Calculated properties

## WMoSSe3 (Pm)
rev-vdW-DF2 results
hole eff. mass (directional harmonic avg.): 0.928 mₑ

## Bi4S3Te3 (Cm), -3% biaxial strain in the (0001) plane
r2SCAN+D3(BJ) results
hole eff. mass (directional harmonic avg.): 0.467 mₑ
elastic strain energy: 15.70 meV/atom
⟨σ∥⟩ (tension positive): -2.846 GPa

## Na2HOBr (P21/m)
r2SCAN+D3(BJ) results
remark: doubtful
hole eff. mass (directional harmonic avg.): 0.981 mₑ

## CaBiAsO6 (P312)
BEEF-vdW results
hole eff. mass (directional harmonic avg.): 4.108 mₑ
Hill shear modulus: 45.87 GPa
Hill-averaged Young's modulus: 117.8 GPa
C11: 206.9 GPa
C12: 98.12 GPa

## BeAg2TiO4 (I-42m)
PBEsol+U results
remark: doubtful
hole eff. mass (directional harmonic avg.): 2.044 mₑ

## CdZn2S3 (I-4m2), (001)-plane biaxial strain: +2.25%, cell clamped out of plane
LDA results
hole eff. mass (directional harmonic avg.): 0.308 mₑ
elastic strain energy: 10.24 meV/atom
⟨σ∥⟩ (tension positive): 3.378 GPa

## ScSeF (P63/mmc)
r²SCAN results
hole eff. mass (directional harmonic avg.): 0.505 mₑ

## K2HgSiSSe3 (Cm)
TPSS results
hole eff. mass (directional harmonic avg.): 1.175 mₑ

## CdHgSSe (P3m1)
AK13 results
hole eff. mass (directional harmonic avg.): 0.321 mₑ

## P3O4Br (P4/mmm)
mTASK results
remark: doubtful: the gap is so narrow that the bands may be inverted
hole eff. mass (directional harmonic avg.): 0.781 mₑ

## Mg3HgSe2Te2 (Amm2)
PBEsol results
hole eff. mass (directional harmonic avg.): 0.258 mₑ
median of the optical transition energies: 4.620 eV

## Ga8N2AsP3Sb2 (C2)
PBEsol results
hole eff. mass (directional harmonic avg.): 0.235 mₑ
enthalpy of mixing ΔH_mix from the I-42m end members Ga4NAs2Sb and Ga4NP2Sb: 1.044 meV/atom